Hf$_{5}$TaAg$_{2}$ (P-4m2), +1.2% [001] uniaxial strain | PBEsol | volume 20 Å³/atom
Ta4SnB3 (P63/mmc) | r2SCAN | mean Bader basin volume (Ta) 13.3 Å³ | mean Bader basin volume (Sn) 23.4 Å³ | mean Bader basin volume (B) 12.1 Å³
K$_{2}$TlScF$_{6}$ (R-3) | r2SCAN | mean Bader basin volume (K) 20.8 Å³ | mean Bader basin volume (Tl) 30.6 Å³ | mean Bader basin volume (Sc) 8.1 Å³ | mean Bader basin volume (F) 17.3 Å³
HfTaV2O6 (R3), at 5 GPa | CHGNet 0.3.0 (machine-learned potential) | volume 12 Å³/atom
Mg3IrAg2 (Cmmm) | r2SCAN | reflectance (450 nm) 57 % | reflectance (550 nm) 62 % | reflectance (633 nm) 71 % | reflectance (650 nm) 72 %
Ba$_{4}$CaAl$_{5}$Sn (P-6m2) | r2SCAN | nearest neighbours (Al–Al) 2.71 Å | nearest neighbours (Ba–Al) 3.44 Å | nearest neighbours (Ca–Sn) 3.44 Å
(0001) LaAuSn surface (P6$_{3}$mc), terminated by La over Sn | r2SCAN | work function 3.1 eV
BaLu2S4 (Pnma) | r2SCAN | electron mass (along b) 0.27 m_e | electron mass (along c) 0.61 m_e | electron mass (along a) 0.99 m_e
magnesium monoxide (Fm-3m), complex formed by Ga at the Mg position and B at the Mg position | HSE06 (remark: shallow levels aren't counted) | highest stable charge 2 e
monoclinic HfO2 (P21/c), Ti on Hf's site next to Zr on Hf's site | PBE0 | transition level above valence band (+1/0) 0.67 eV | transition level above valence band (0/-1) 4.10 eV | transition level above valence band (-1/-2) 5.67 eV
SrRuZnP (P4/nmm) | r2SCAN | volume 22 Å³/atom
Ba3Sc2TeO9 (P63mc) | r2SCAN | calculated band gap 4.0 eV